Calculated properties

r2SCAN+rVV10 run on bulk Janus 2H-MoSSe finished: unit cell volume = 114.5 Å³, number of formula units Z = 2, volume per atom = 19.08 Å³
MACE-MPA-0 (machine-learned potential) run on Ni3S (Cmcm) (remark: doubtful: it relaxed to a cell whose proportions differ from the given one's by over 8%) finished: unit cell volume = 194.4 Å³, number of formula units Z = 4
vdW-DF-cx run on PdAuAg6 (P4/mmm) finished: unit cell volume (Z = 1) = 134.0 Å³
HSE06 run on Ra₂LaPaO₆ (C2/m) finished: unit cell volume = 366.8 Å³, number of formula units Z = 2
GFN1-xTB (tight binding) run on AlGa₃P₄ (P4̄3m) finished: unit cell volume (8 atoms) = 177.7 Å³, volume per atom = 22.21 Å³
MACE-MPA-0 (machine-learned potential) run on CoAlSi (P2₁/m) finished: unit cell volume = 81.98 Å³, number of atoms in the cell = 6
GFN1-xTB (tight binding) run on cubic indium phosphide (F4̄3m) finished: unit cell volume (8 atoms) = 213.3 Å³
r2SCAN run on MgHg₄SeTe₄ (Imm2) finished: unit cell volume = 672.9 Å³, number of atoms in the cell = 20
r2SCAN+rVV10 run on Pb₂(C₂O₄)F₂ (C2/m) finished: unit cell volume (20 atoms) = 289.0 Å³
PBEsol run on CoNiSi (F4̄3m) finished: unit cell volume = 148.2 Å³, number of formula units Z = 4
PET-MAD-S 1.6 (machine-learned potential) run on NbV₃N₅ (Cm) finished: unit cell volume (18 atoms) = 178.0 Å³
r2SCAN run on LaScP (P4/nmm) finished: unit cell volume (Z = 2) = 142.4 Å³, volume per atom = 23.73 Å³
SCAN+rVV10 run on TiPdAl (P6₃/mmc) finished: unit cell volume (6 atoms) = 89.21 Å³
HSE06 run on CaCd₂TeO₆ (R3) finished: unit cell volume (hexagonal axes) = 395.8 Å³, number of formula units Z = 3
MACE-MPA-0 (machine-learned potential) run on 2H-silicon finished: unit cell volume (4 atoms) = 82.25 Å³, volume per atom = 20.56 Å³
r2SCAN+U run on Cu2MgO3 (Pmmn) finished: unit cell volume = 118.9 Å³, number of formula units Z = 2
r2SCAN run on CdGeO₃ (cadmium metagermanate) (R3̄c) finished: unit cell volume (hexagonal axes) = 311.4 Å³, number of atoms in the cell = 30
MACE-MPA-0 (machine-learned potential) run on B₂AsSb (P4̄m2) finished: unit cell volume = 64.03 Å³, number of formula units Z = 1
PBEsol run on NaLiBe₂Sb₂ (C2/m) finished: unit cell volume = 232.8 Å³, number of formula units Z = 2
r2SCAN+rVV10 run on CoCuInBi (Pmn2₁) finished: unit cell volume (Z = 2) = 139.6 Å³
MACE-MPA-0 (machine-learned potential) run on CdAl₂SeTe₃ (P1) finished: unit cell volume = 225.4 Å³, number of formula units Z = 1, volume per atom = 32.20 Å³
r2SCAN+rVV10 run on Ag₂MgI₄ (I4̄) finished: unit cell volume (Z = 2) = 503.4 Å³
PBE run on scheelite-type silver perrhenate finished: unit cell volume (Z = 4) = 361.4 Å³
PET-OMat-S (machine-learned potential) run on Co₃Se₄ (tricobalt tetraselenide) (C2/m) finished: unit cell volume (Z = 2) = 226.0 Å³, volume per atom = 16.14 Å³